DFT results

1. Ti2CdBa3O8 (P-3m1): r2SCAN shifted to the HSE06 gap photon energy at which the direct absorption coefficient reaches 1 μm⁻¹ 5.74 eV, computed absorption edge offset above E_g 0.19 eV, photon energy at which the direct absorption coefficient reaches 10 μm⁻¹ 6.19 eV, absorption coefficient at 589 nm from direct transitions 0.00 per μm, ideal solar cell efficiency η (thickness L = 0.5 μm, direct absorption) 0.0 %
2. Cu2Pd3La3 (Cmcm): r²SCAN V/N 22 Å³ per atom